{"formula": "C13H8Cl4N2", "sg": "P-1, triclinic", "xc": "r2SCAN+rVV10", "mean Bader basin volume (C) [Å³]": 9.8, "mean Bader basin volume (H) [Å³]": 5.8, "mean Bader basin volume (N) [Å³]": 14.8, "mean Bader basin volume (Cl) [Å³]": 30.8}
{"formula": "Cd2Ge2AsP3", "sg": "C2, monoclinic", "xc": "DFT (r2SCAN)", "bulk modulus [GPa]": 70}
{"formula": "Pm-3m ThTe(111) on P63/mmc WSe2(0001)", "xc": "r2SCAN+rVV10 with HSE06 band edges", "remark": "this method failed a lab check: a barrier's change between two metals on one substrate", "electron barrier [eV]": 0.367, "hole barrier [eV]": 1.05}
{"formula": "Ba4ZrS6", "sg": "R-3c", "xc": "DFT (r2SCAN)", "formation energy [eV/atom]": -2.3}
{"formula": "Sc4PN2", "sg": "Cmcm, orthorhombic", "xc": "DFT (r2SCAN)", "log moment slope with log volume": -0.12, "hydrostatic bulk modulus [GPa]": 143}
{"formula": "EuHfRh2", "sg": "P4/mmm, tetragonal", "xc": "DFT (r2SCAN)", "magnetisation [T]": 1.05, "spin polarisation at Fermi level [%]": 42}
{"formula": "Zr5Fe4Ag", "sg": "P4/mmm", "xc": "DFT (r2SCAN)", "bulk modulus [GPa]": 120}
{"formula": "CuMnCr4S8", "sg": "F-43m, cubic", "case": "at 600 K", "xc": "DFT (r2SCAN)", "frequency below which heat is carried (50%) [cm-1]": 51, "frequency below which heat is carried (90%) [cm-1]": 128}